Calculated properties

Crystal  Space group  measured  Functional  Result
SrCaCu(PO4)2  P-1  -  r2SCAN shifted to the HSE06 gap  principal refractive index at 589 nm (40° from b) 1.65; refractive index at 589 nm in a direction 45° from the a axis 1.71; n (λ = 589 nm, E at 13° to c) 1.73
I2K2MoO12U  P2_1/c, no. 14  -  r2SCAN shifted to the HSE06 gap  refractive index at 589 nm in a direction 17° from the a axis 1.88; RI at 589 nm (along b) 1.90; n (λ = 589 nm, E at 35° to c) 1.91
C12H8CuN2O4  Cc, no. 9  -  r2SCAN+rVV10 shifted to the HSE06 gap  n (λ = 589 nm, E at 25° to c) 1.61; refractive index at 589 nm in a direction 32° from the a axis 1.66; RI at 589 nm (along b) 1.69
rubidium lithium zinc sulfide RbLiZnS2  I-4m2, no. 119  -  r2SCAN shifted to the HSE06 gap  ordinary index no at 589 nm (E ⊥ c) 2.14; refractive index along the c axis at 589 nm 2.08
CeAsO4  I41/amd  CeAsO4 (gasparite, monazite type, P21/c): refractive index 1.92 (at 589 nm, greatest principal value, natural mineral)  r2SCAN+U shifted to the HSE06 gap  ordinary index no at 589 nm (E ⊥ c) 1.78; refractive index along the c axis at 589 nm 1.85
protactinium neptunium oxide PaNpO6  I4/mmm, no. 139  -  r2SCAN shifted to the HSE06 gap  ordinary index no at 589 nm (E ⊥ c) 2.15; refractive index along the c axis at 589 nm 2.10
InO8TaTe2  Pca2_1, no. 29  -  r2SCAN shifted to the HSE06 gap  index of refraction along a at a wavelength of 589 nm 2.25; RI at 589 nm (along b) 2.14; refractive index along the c axis at 589 nm 2.19
sodium bismuth manganese oxide NaBi2MnO6  R3, no. 146  -  r2SCAN+U shifted to the HSE06 gap  ordinary index no at 589 nm (E ⊥ c) 2.87; refractive index along the c axis at 589 nm 2.47
BaAg2GaF8  P-1  -  r2SCAN shifted to the HSE06 gap  n (λ = 589 nm, E at 15° to c) 1.06; refractive index at 589 nm in a direction 21° from the a axis 1.55; principal refractive index at 589 nm (22° from b) 1.63
Ra2PbThO6  R-3  -  r2SCAN shifted to the HSE06 gap + SOC  ordinary index no at 589 nm (E ⊥ c) 2.13; refractive index along the c axis at 589 nm 2.12
Ca4N2HBr  R-3m  -  r2SCAN shifted to the HSE06 gap  ordinary index no at 589 nm (E ⊥ c) 2.21; refractive index along the c axis at 589 nm 2.29
C6H8Cl4N4Pd  P21/c  -  r2SCAN+rVV10 shifted to the HSE06 gap  n (λ = 589 nm, E at 31° to c) 1.64; RI at 589 nm (along b) 1.96; refractive index at 589 nm in a direction 52° from the a axis 2.07
Pu(TeO3)2  P21/c  -  r2SCAN shifted to the HSE06 gap  589 nm index of refraction with vibration direction nearly normal to (001) 2.13; RI at 589 nm (along b) 2.19; refractive index at 589 nm in a direction 6° from the a axis 2.25
strontium chromium nitride Sr3CrN4  Pnma, no. 62  -  r2SCAN shifted to the HSE06 gap  index of refraction along a at a wavelength of 589 nm 2.64; RI at 589 nm (along b) 2.69; refractive index along the c axis at 589 nm 2.62
CuN7P4  Pmn2_1, no. 31  -  r2SCAN shifted to the HSE06 gap  index of refraction along a at a wavelength of 589 nm 2.10; RI at 589 nm (along b) 2.07; refractive index along the c axis at 589 nm 1.98
AsBaCaMgP  Cmc2_1, no. 36  -  r2SCAN+rVV10 shifted to the HSE06 gap  index of refraction along a at a wavelength of 589 nm 3.25; RI at 589 nm (along b) 3.35; refractive index along the c axis at 589 nm 3.29